First-principles data

1. Mo2CoIr in #25: DFT (r2SCAN) worst-axis ρ0λ 12.1 ×10⁻¹⁶ Ω m²
2. Li2TeCl6 in P-31c: vdW-DF3-opt1 energy relative to the P-31m ordering with 67% unlike pairs -0.688 meV/atom
3. MgMnO2 in #166, at 300 K: r²SCAN+U κL along a 15 W/m·K, lattice thermal conductivity κl in the b direction 15 W/m·K, LTC along the c-axis 13 W/m·K
4. ScHfPtZn in #99: AM05 (remark: doubtful) density of states within about 0.2 eV of the Fermi energy 0.527 states/eV per atom, mean carrier speed at the Fermi energy 3.801 10⁵ m/s
5. β-selenium tetrachloride: r²SCAN+D4 unit cell dimension a 16.418 Å, b 10.009 Å, c 14.770 Å, beta 116.79 °
6. MgInGaSe4 in #82: r²SCAN+rVV10 rms vibrational amplitude of selenium in the c direction at 298 K 0.112 Å, Se RMS displacement ⊥ c at 298 K 0.110 Å
7. chalcopyrite zinc silicon arsenide: WC calculated bandgap energy 1.0 eV [experiment: band gap = 1.7 eV (chalcopyrite, 300 K, direct)]
8. Bi14WO24 in P1: DFT (r2SCAN) calculated minimum direct band gap 3.20 eV, calculated electronic band gap Eg with SOC included 2.84 eV
9. Ca on N-terminated diamond(110): r²SCAN with HSE06 band edges (remark: this method failed its lab check) n-type Schottky barrier 1.80 eV, p-type Schottky barrier 3.49 eV
10. NbNiPt14 in #123: DFT (r2SCAN) average Bader volume of Nb 11.1 Å³, average Bader volume of Ni 9.9 Å³, average Bader volume of Pt 15.8 Å³
11. HfNb3C4 in #221: DFT (r2SCAN) total DOS at the Fermi energy calculated with SOC 0.31 per eV per atom, E_coh (SOC) 7.69 eV/atom
12. NaLa2C3O9F in #187: HSE06+BSE (remark: doubtful) lowest direct exciton binding energy 1.412 eV, lowest bright exciton energy 5.258 eV, BSE refractive index at 589 nm 1.757
13. NiPdIn2 in Pmmm, P4/mmm order: DFT (PBEsol) V/N 16 Å³ per atom
14. BiOF (bismuth oxide fluoride) in #62: r²SCAN+rVV10 elastic stiffness C44 20.6 GPa, elastic stiffness C55 31.4 GPa, elastic stiffness C66 54.2 GPa
15. TiAu2Zn in #123, on the lattice of ScAu2Zn: DFT (r2SCAN) net magnetic moment μ 0.3 μ_B/atom
16. C14 WBe2, (0001) face, 3 Be termination above W and, on the other side, W termination above Be: DFT (r2SCAN) average surface formation energy 3.17 J/m^2, average tensile surface stress (τ11 + τ22)/2 2.0 N/m
17. Na3PtIn3O8 in #166: DFT (r2SCAN) n-type DOS effective mass 0.39 m₀, effective density of states in the conduction band at 300 K 6.1e+18 per cm³, CB1–CB2 separation 1.15 eV, effective hole mass 3.7 m₀, mdh* 9.8 m₀, Nv at 300 K 7.7e+20 per cm³
18. RbNaMgTe2 in #119: r²SCAN+rVV10 electron effective mass in the ab plane 0.23 m₀, effective mass of electrons along the crystallographic c axis 0.26 m₀
19. LaMgAg4In2 in #166: DFT (r2SCAN) worst-axis ρ0λ 15.8 ×10⁻¹⁶ Ω m²
20. Ti4V2Al3C3 in #15: DFT (r2SCAN) rigidity modulus 125 GPa, Young's modulus (Y) 297 GPa, Poisson's ratio ν 0.19, calculated density 4.34 g/cm³, inverse volume compressibility 159 GPa, universal anisotropy index A^U 0.06
21. delta1-lithium zinc phosphate: at 0 K, r²SCAN maximum rij^S 1.04 pm/V, largest clamped electro-optic figure of merit n³r/ε with ε along the field 0.85 pm/V, clamped n³r along the optimal direction 4.36 pm/V
22. La5Sc4Ag4 in #87: DFT (r2SCAN) calculated density 5.94 g/cm³
23. Ag2Au3In2 in C2/m: DFT (r2SCAN) silver electric field gradient (Vzz) -2.67 ×10²¹ V/m², electric field gradient asymmetry η at the silver nucleus 0.49, indium electric field gradient (Vzz) 3.23 ×10²¹ V/m², electric field gradient asymmetry η at the indium nucleus 0.13, absolute value of eQV_zz/h at the indium nucleus 60.2 MHz, maximum indium nuclear quadrupole resonance (NQR) frequency 10.0 MHz
24. KGaS2 (potassium thiogallate) in #15, (111) face: r²SCAN+rVV10 γ_surf 0.5 J/m^2